single-layer SnS contacted by VSe$_2$ | r2SCAN+rVV10 | unrelaxed work of adhesion 0.384 J/m^2 | interlayer distance 3.087 Å | contact work function 5.206 eV | change in E$_{vac}$ after adding the 2D layer -0.364 eV
single-layer WSe$_2$ contacted by ZrN(100) | r2SCAN+rVV10 | unrelaxed work of adhesion 0.882 J/m^2 | interlayer distance 3.03 Å | contact work function 2.21 eV | change in E$_{vac}$ after adding the 2D layer 1.55 eV
single-layer InSe contacted by Au(100) | r2SCAN+rVV10 | unrelaxed work of adhesion 0.580 J/m^2 | interlayer distance 2.698 Å | contact work function 5.149 eV | change in E$_{vac}$ after adding the 2D layer -0.665 eV
single-layer MoS$_2$ contacted by Cu(110) | r2SCAN+rVV10 | unrelaxed work of adhesion 1.107 J/m^2 | interlayer distance 2.154 Å | contact work function 4.468 eV | change in E$_{vac}$ after adding the 2D layer 0.254 eV
monolayer WSSe (S side down) on Ti(10-11) | r2SCAN+rVV10 | unrelaxed work of adhesion 3.263 J/m^2 | interlayer distance 1.628 Å | contact work function 4.057 eV | change in E$_{vac}$ after adding the 2D layer 0.190 eV
single-layer HfSe$_2$ contacted by In(001) | r2SCAN+rVV10 | unrelaxed work of adhesion 0.441 J/m^2 | interlayer distance 3.124 Å | contact work function 4.013 eV | change in E$_{vac}$ after adding the 2D layer 0.884 eV
single-layer WSe$_2$ contacted by V(110) | r2SCAN+rVV10 | unrelaxed work of adhesion 1.51 J/m^2 | interlayer distance 2.32 Å | contact work function 4.94 eV | change in E$_{vac}$ after adding the 2D layer -0.680 eV
single-layer SnS contacted by NiAl(110) | r2SCAN+rVV10 | unrelaxed work of adhesion 1.07 J/m^2 | interlayer distance 2.53 Å | contact work function 4.89 eV | change in E$_{vac}$ after adding the 2D layer -0.688 eV